Compound	Symmetry	System	Functional	Remark	Result
Ga4As3P	P-43m	-	DFT (r2SCAN)	-	average on-site harmonic force constant for gallium 157 N/m; average on-site harmonic force constant for arsenic 188 N/m; average on-site harmonic force constant for phosphorus 185 N/m
La2AuTe	R-3m	-	r2SCAN+rVV10	-	average volume per atom 32 Å^3/atom
Ba3Mg7Ge4	C2/m	-	DFT (r2SCAN)	-	unscreened intraband plasma energy 1.94 eV; minimum principal-axis bare plasma energy ħω_p,min 1.41 eV; ħω of the lowest plasmon 11.50 eV; solar absorptance of an opaque sample 49 %; visible transmittance T_vis at a film thickness of 10 nm 24 %; hyperbolic bandwidth 0.00 eV
Na2C2O4N8·3H2O	C2	-	DFT (r2SCAN)	-	constant-volume specific heat capacity at 298 K 1.11 J/(g K)
Hg0.125Cd0.875S0.625Se0.375/MgSe0.6875Te0.3125 interface on Hg0.4375Mg0.5625Se(110)	-	-	HSE06 + spin-orbit coupling	-	conduction-band offset (MgSe0.6875Te0.3125 minus Hg0.125Cd0.875S0.625Se0.375) 1.461 eV; valence-band offset (Hg0.125Cd0.875S0.625Se0.375 minus MgSe0.6875Te0.3125) -0.036 eV; calculated band gap E_g of Hg0.125Cd0.875S0.625Se0.375 1.437 eV; calculated band gap E_g of MgSe0.6875Te0.3125 2.863 eV
MgB2GeO6	R-3	-	DFT (PBEsol)	without LO-TO splitting	ω_max(Γ) 1236 cm⁻¹
(10-11) kagome Fe3Sn2 surface	-	Sn termination above Fe	DFT (r2SCAN)	-	magnetic moment within the atomic spheres of the uppermost Fe atoms 2.89 μ_B
PtCuAl	P-3m1	nickel-for-platinum substitution, 1-in-12 replacement	DFT (PBEsol)	-	density of states within about 0.4 eV of the Fermi energy 0.359 states/eV per atom
amorphous Si61B33H6 at 2.066 g/cm³	-	-	r2SCAN+rVV10	a learned potential made the glass; this method failed its lab check; its conductivities tend to be low	κ_AF(600 K) 0.675 W/m-K
Sm2MnTiO6	P21/c	-	r2SCAN+U and HSE06	-	highest polar longitudinal optical phonon frequency 681 cm⁻¹
Ti3B4	Immm	temperature: 300 K	DFT (r2SCAN)	-	frequency at 50% cumulative lattice thermal conductivity 134 cm⁻¹; frequency at 90% cumulative lattice thermal conductivity 232 cm⁻¹
Zn0.5Mg0.5GeO3	R-3	random alloy	DFT (r2SCAN)	-	mixing energy per atom (ΔE_mix) -0.9 meV/atom; mixing enthalpy interaction parameter -0.017 eV per shared site; crystal density 5.62 g/cm^3; relative excess volume V^E/V_Vegard 0.0 %
cubic cadmium oxide (100)/monoclinic zinc metasilicate (110) interface	-	-	r2SCAN+rVV10 with HSE06 band edges	-	valence-band offset (CdO minus ZnSiO3) 2.14 eV; conduction-band offset (CdO minus ZnSiO3) -2.54 eV
Y2Sc5Ir3	Cmc21	-	DFT (r2SCAN)	-	E_form -0.8 eV atom⁻¹
Cs3SrPu2Br9	P-3m1	-	hybrid DFT (HSE06)	-	calculated minimum vertical gap between the valence and conduction bands 1.10 eV
Cu6GaSi	P-6m2	-	DFT (r2SCAN)	-	CIELAB lightness 74; CIELAB chroma C* 10
Li2SrGeS4	I-42m	fluorine-for-sulfur substitution	r2SCAN with HSE06 band edges	-	free-to-bound emission linewidth at room temperature (hole capture in charge state -1) 0.54 eV
CsPrGaPS2	Cmcm	-	r2SCAN+rVV10	-	average volume per atom 30 Å^3/atom
Cu5Zn2Ga	I4/mmm	+2.4% [110] uniaxial strain	DFT (PBEsol)	-	density of states within about 0.2 eV of the Fermi energy 0.274 states/eV per atom; strain-induced change in total energy 1.287 meV/atom; σ (uniaxial, tension positive) 0.728 GPa
Zr3TaSe8	R-3m	-	rVV10	-	average volume per atom 26 Å^3/atom
Ba2GeS4	Pnma	-	r2SCAN and r2SCAN+rVV10	-	static dielectric constant 15
Nd10S19	P42/n	sulfur vacancy defect, 8g site at (0.08, 0.61, 0.75), under growth conditions most favorable to the defect	r2SCAN with HSE06 band edges	further charges may be stable	defect formation enthalpy with the Fermi energy at midgap 0.74 eV
CaIn2O4	Fd-3m	oxygen vacancy defect, at the defect's most favorable μ limit	r2SCAN with HSE06 band edges	further charges may be stable	defect formation enthalpy with the Fermi energy at midgap 0.46 eV
Ca2I3Br	P-3m1	-	r2SCAN+rVV10	-	average electron effective mass 0.94 mₑ